Calculated properties

Within DFT (PBEsol), Co5Pt2Pd (Pmm2) is found to have a lattice constant a of 3.691 Å, a lattice constant b of 3.698 Å and a lattice constant c of 7.187 Å.
Within DFT (r2SCAN), Y10Al3Bi3 (P-62m) is found to have a plasma frequency of 1.57 eV, a rms Fermi velocity of 2.17 ×10⁵ m/s, a resistivity times mean free path of 47.0 ×10⁻¹⁶ Ω m², a lowest plasma frequency of 1.41 eV, a highest plasma frequency of 1.64 eV and a resistivity times mean free path along best axis of 45.5 ×10⁻¹⁶ Ω m².